First-principles data

1. HfRuGa [P-62m]: DFT (PBEsol) total spin moment 0.00 μB per formula unit
2. tetragonal Ga3Ta5 [I4/mcm]: DFT (r2SCAN) net moment per formula unit 0.00 μB
3. rhombohedral RhCo3S8 [R-3]: DFT (r2SCAN) total spin moment per formula unit 4.00 μB
4. tetragonal Ni2UGe2 [I4/mmm]: mBEEF magnetic moment per formula unit 0.00 μB